Calculated properties

trigonal Ni2CuMg3 [P-3m1] / HSE06 / volume of the unit cell (6 atoms): 86.50 Å³ / volume per atom: 14.42 Å³